Computed values

tetragonal CoNiAu2Sn8 in I4/mmm
functional: LDA
unit cell volume (24 atoms): 515.6 Å³
volume per atom: 21.48 Å³

CsCuScTe3 in P21/m
functional: r2SCAN+rVV10
unit cell volume: 396.5 Å³
number of atoms in the cell: 12
volume per atom: 33.04 Å³

tetragonal WMn2Ge in P4/mmm
functional: PBEsol
unit cell volume (Z = 1): 49.66 Å³

orthorhombic KNaPtAs2 in Cmcm
functional: r²SCAN
unit cell volume: 492.0 Å³
number of formula units Z: 4
volume per atom: 24.60 Å³

rhombohedral PdGa5Al3O14 in R3
functional: r²SCAN
unit cell volume (hexagonal axes, Z = 3): 699.0 Å³

cubic LiAuGe in F-43m
functional: r²SCAN
unit cell volume: 217.2 Å³
number of formula units Z: 4

trigonal ZrTe2 in P-3m1
functional: vdW-DF-cx
unit cell volume: 86.55 Å³
number of atoms in the cell: 3
volume per atom: 28.85 Å³

cubic Ir3Pt in Pm-3m
functional: PET-OMat-S (machine-learned potential)
unit cell volume: 59.05 Å³
number of atoms in the cell: 4

tetragonal NbPt6In in P4/mmm
functional: r²SCAN
unit cell volume (Z = 1): 127.4 Å³

orthorhombic KIn3 in Cmcm
functional: r²SCAN
unit cell volume (Z = 4): 474.4 Å³

triclinic Li2PdP4O12 in P-1
functional: r²SCAN
unit cell volume (19 atoms): 232.0 Å³
volume per atom: 12.21 Å³

tetragonal FeCu5Pt2 in I4/mmm
functional: MACE-MPA-0 (machine-learned potential)
remark: not the ground state
unit cell volume: 209.5 Å³
number of formula units Z: 2

cubic TiRe in Pm-3m
functional: r²SCAN
unit cell volume: 29.90 Å³
number of formula units Z: 1

AlB2-type MgB2 in P6/mmm
functional: PET-OMat-S (machine-learned potential)
unit cell volume: 28.85 Å³
number of atoms in the cell: 3

trigonal BaBeTiO4 in P-3
functional: r²SCAN
unit cell volume: 196.7 Å³
number of formula units Z: 2

cubic ScMgRhGa in F-43m
functional: r²SCAN
unit cell volume: 267.7 Å³
number of atoms in the cell: 16
volume per atom: 16.73 Å³